Formula & Symmetry & Functional & d ln M/d ln V & Bulk modulus B [GPa] \\
\hline
Co2 Te3 & R-3c & r2SCAN meta-GGA & 2.09 & 73.2 \\
Ag1 N1 Pd1 Sr2 & P4/mmm & r2SCAN meta-GGA & 1.28 & 59.9 \\